First-principles data

## rhombohedral La6WO12(11-20) slab (space group R-3, rhombohedral), La-terminated, with O beneath
DFT (r2SCAN) results
empty surface states below conduction bottom: 0.54 eV
tensile surface stress averaged over directions: 1.4 N/m